First-principles data

melt-quenched amorphous AlN, Fe_Al defect, site-averaged; HSE06 (remark: this method missed its lab check in oxides; a learned potential made the glass); vertical defect level above E_v, charge state -2 to -1: 2.66 eV; energy separation from the vertical -2 → -1 level up to the conduction band edge: 0.85 eV